1. Ca1 Mg3 Zn1 (space group P2_1/m): r2SCAN volume of the unit cell 244.6 Å³, number of formula units Z 2
2. ZrNbMoB6 (space group R-3m): PBE volume of the unit cell (hexagonal axes) 517.9 Å³, number of formula units Z 6
3. Cd1 In2 Se2 Te2 (space group C2): PET-OMat-S (machine-learned potential) volume of the conventional unit cell 475.2 Å³, number of atoms in the cell 14, volume per atom 33.94 Å³
4. In1 La3 Si1 (space group Fmm2): r2SCAN unit cell volume 4942 Å³, number of atoms in the cell 160, volume per atom 30.89 Å³
5. Al2 Ba1 Pt1 (space group Cmcm): HSEsol unit cell volume (Z = 4) 380.3 Å³, volume per atom 23.77 Å³
6. Cr1 In2 O3 (space group P2_1/c): r2SCAN+U conventional cell volume 1084 Å³, number of atoms in the cell 72
7. ScLuAl2O6 (space group P-3m1): SevenNet-l3i5 (machine-learned potential) conventional cell volume 110.0 Å³, number of formula units Z 1, volume per atom 11.00 Å³
8. BaSrO2 (space group P4/mmm): HSE06 unit cell volume 77.07 Å³, number of formula units Z 1
9. Nb4Ni2In5 (space group P2/m): r2SCAN cell volume V (Z = 1) 201.0 Å³
10. V2CAs MAX phase: PBE unit cell volume 95.36 Å³, number of atoms in the cell 8
11. Ni5 Os3 Ta4 Te8 (space group P1): r2SCAN+rVV10 conventional cell volume 408.2 Å³, number of atoms in the cell 20
12. Ga2 Pd1 Ru1 (space group P4/mmm): r2SCAN conventional cell volume (4 atoms) 55.44 Å³, volume per atom 13.86 Å³
13. otavite (CdCO3): PET-OMat-S (machine-learned potential) volume of the conventional unit cell (hexagonal axes, 30 atoms) 362.1 Å³
14. Ag2 Fr1 Rb1 Te2 (space group P-3m1): PET-MAD-S 1.6 (machine-learned potential) unit cell volume 222.1 Å³, number of formula units Z 1
15. Ga2 In1 (space group R-3m): HSE06 unit-cell volume (hexagonal axes, 9 atoms) 210.0 Å³
16. Ge5 Se5 Sn2 Te2 (space group Imm2): PBEsol unit cell volume (28 atoms) 686.6 Å³, volume per atom 24.52 Å³
17. Co1 Hf1 Ni1 Si2 (space group C2): PET-OMat-S (machine-learned potential) unit-cell volume 403.3 Å³, number of formula units Z 6
18. S1 Si1 Te1 (space group P2_1/c): r2SCAN volume of the unit cell 376.0 Å³, number of formula units Z 4
19. Al1 Mg2 O8 Sc3 (space group R-3m): OFR2 unit cell volume (hexagonal axes) 473.3 Å³, number of atoms in the cell 42, volume per atom 11.27 Å³
20. zinc-blende GaN (space group F-43m): PBE+D3(BJ) unit cell volume 92.25 Å³, number of atoms in the cell 8
21. C5 Ca4 Fe1 Ni2 (space group C2/m): PBEsol (remark: not the ground state) unit cell volume (Z = 2) 367.0 Å³, volume per atom 15.29 Å³
22. S1 Se5 (space group P2/c): r2SCAN volume of the unit cell (Z = 2) 362.5 Å³, volume per atom 30.21 Å³
23. In2 N3 Y1 (space group Immm): r2SCAN volume of the unit cell 160.2 Å³, number of atoms in the cell 12, volume per atom 13.35 Å³
24. Si7Ge (space group P-43m): r2SCAN unit cell volume 163.5 Å³, number of atoms in the cell 8
25. β-brass (CuZn) (space group Pm-3m): PBE volume of the unit cell (2 atoms) 26.11 Å³
26. Al2NbO5 (space group Pnnm): r2SCAN volume of the conventional unit cell (32 atoms) 390.1 Å³
27. Al1 As2 Ga1 In2 P2 (space group P2): r2SCAN unit cell volume (8 atoms) 193.3 Å³
28. Ca1 Cd2 Sb2 (space group P-3m1): PBE unit cell volume 147.6 Å³, number of atoms in the cell 5
29. O2 Rb1 Sb1 (space group C2/c): MACE-MPA-0 (machine-learned potential) unit cell volume 356.2 Å³, number of atoms in the cell 16
30. AlGaS2F2 (space group Pm): r2SCAN+D3(BJ) unit cell volume (6 atoms) 114.2 Å³
31. Ni1 Si4 Ta1 (space group F222): PBE unit cell volume (24 atoms) 334.4 Å³, volume per atom 13.93 Å³
32. MgZn2Cl6 (space group C2/c): r2SCAN+rVV10 unit cell volume 818.3 Å³, number of atoms in the cell 36